Computed values

monoclinic Ag$_2$O$_{12}$Te$_3$Ti (C2/m); r2SCAN; ratio of bulk modulus to shear modulus 1.61; longitudinal sound velocity 6.74 km/s; shear wave velocity 3.93 km/s; mean sound speed 4.36 km/s; Debye temperature θ$_D$ 533 K; minimum lattice thermal conductivity κ$_{min}$ 1.4 W/mK
tetragonal PbSi$_5$Sn$_2$ (P$\bar{4}$2m); GFN1-xTB (tight binding); minimum optical phonon frequency ω$_{min}$ at the Γ point (imaginary modes negative) 27.41 1/cm
Ta4GeSi7 (P4mm); MACE-MPA-0 (machine-learned potential); minimum optical phonon frequency ω$_{min}$ at the Γ point (imaginary modes negative) 97.00 1/cm
hexagonal GaNiSc (P6$_3$/mmc); PET-OMat-S (machine-learned potential); minimum optical phonon frequency ω$_{min}$ at the Γ point (imaginary modes negative) 80.24 1/cm
monoclinic Cd$_2$CeMnO$_6$ (P2$_1$/c); r2SCAN+U; EFG V$_{zz}$ (Cd) -7.23 ×10²¹ V/m²; quadrupole asymmetry parameter for cadmium 0.19; EFG V$_{zz}$ (Mn) 1.11 ×10²¹ V/m²; quadrupole asymmetry parameter for manganese 0.86; magnitude of the Mn quadrupole coupling constant 8.88 MHz; highest zero-field quadrupole resonance frequency of the Mn nuclei 2.40 MHz
I4/mmm In(001) grown on I$\bar{4}$3d Bi$_4$Ge$_3$O$_{12}$(100); r2SCAN+rVV10; shortest interatomic distance across the interface 2.15 Å; interface dipole (ID) -1.09 eV
monoclinic Rb$_2$S$_6$ScU$_2$ (C2/m); r2SCAN+rVV10; first-neighbor distance r(Sc–S) 2.62 Å; first-neighbor distance r(U–S) 2.74 Å; first-neighbor distance r(Rb–S) 3.31 Å
clinopyroxene MgGeO3 (C2/c); r2SCAN; enthalpy of formation -2.4 eV per atom [measured: MgGeO3 (phase not stated): formation enthalpy = -1208.3 kJ/mol, or -2.5046 eV/atom (298 K)]
tetragonal FeGeNi$_2$ (P4/mmm); r2SCAN; N_3d(E$_F$) of Ni in states/(eV·Ni atom) 0.40; N_3d(E$_F$) of Fe in states/(eV·Fe atom) 0.42; N_4s(E$_F$) of Ge in states/(eV·Ge atom) 0.009; N_4p(E$_F$) of Ge in states/(eV·Ge atom) 0.10
triclinic CsMoO$_8$V$_2$ (P$\bar{1}$); HSE06; calculated band gap E$_g$ 1.3 eV
rhombohedral Cd$_2$NbO$_6$Ti (R$\bar{3}$); r2SCAN; G-modulus 31 GPa; elastic modulus 86 GPa
orthorhombic ZnGeN2 (Pna21), interstitial Ge; r2SCAN with HSE06 band edges (remark: further charges may be stable); (0/-1) acceptor level above the valence band 3.14 eV; (0/-1) acceptor level below the conduction band 0.11 eV
monoclinic Mg$_8$Pt$_2$Sn (C2/m); r2SCAN; V/N 20 Å3/atom
monoclinic AmB$_4$O$_{12}$Sc$_3$ (C2); r2SCAN shifted to the HSE06 gap; principal refractive index at 589 nm (56° from a) 1.75; RI at 589 nm (along b) 1.81; RI at 589 nm (33° from the c axis) 1.81
Ca2PdPtZn (Imm2); r2SCAN; real part of the dielectric constant at a wavelength of 633 nm -2.3; optical dielectric constant (imaginary part, 633 nm) 9.8
tetragonal As$_2$Cr$_3$O$_2$Sr$_2$ (I4/mmm); r2SCAN; V/N 17 Å3/atom